Calculated properties

TiNi2Au (Fm-3m) by MACE-MPA-0 (machine-learned potential) => volume of the conventional unit cell (Z = 4) 219.6 Å³, volume per atom 13.72 Å³
PtSnS4 (P2/m) by r²SCAN+rVV10 => unit cell volume 125.5 Å³, number of formula units Z 1
CaBi2GaO6 (R3) by r2SCAN meta-GGA => volume of the conventional unit cell (hexagonal axes, Z = 3) 412.2 Å³, volume per atom 13.74 Å³
Ag2Cr2RhS6 (C2/m) by r2SCAN meta-GGA => cell volume 443.3 Å³, number of atoms in the cell 22, volume per atom 20.15 Å³
Ag2Au3In5 (Pm) by DFT (PBEsol) => unit cell volume 209.7 Å³, number of atoms in the cell 10
PtIn (P6/mmm) by DFT (PBE) => unit-cell volume (Z = 3) 126.8 Å³
Y2OSe2 (Pnma) by MACE-MPA-0+D3(BJ) (machine-learned potential) => unit cell volume 428.8 Å³, number of atoms in the cell 20
orthorhombic copper zinc silicon sulfide by revPBE+D3 => conventional cell volume 277.6 Å³, number of atoms in the cell 16
Sr2CoN2O8 (C2/m) by DFT (PBEsol) (remark: doubtful) => cell volume V (Z = 2) 327.5 Å³
Zn2HgSTe2 (Imm2) by DFT-LDA => conventional cell volume 310.0 Å³, number of atoms in the cell 12, volume per atom 25.83 Å³
InSbTe3 (R3m) by r²SCAN+rVV10 => cell volume V (hexagonal axes) 481.8 Å³, number of atoms in the cell 15
Mg4RhPd2Au (R-3m) by r2SCAN meta-GGA => volume of the unit cell (hexagonal axes, Z = 3) 379.0 Å³, volume per atom 15.79 Å³
perovskite RbVF3 by DFT (PBE) => conventional cell volume 75.35 Å³, number of formula units Z 1, volume per atom 15.07 Å³
HfSiO4 (I41md) by DFT (PBEsol) => unit cell volume 243.0 Å³, number of formula units Z 4, volume per atom 10.13 Å³
Au5GaP (P4/mmm) by optB88-vdW => cell volume (Z = 1) 129.3 Å³
Sr2Ti2As2OF2 (I4/mmm) by r2SCAN meta-GGA => unit cell volume 319.3 Å³, number of formula units Z 2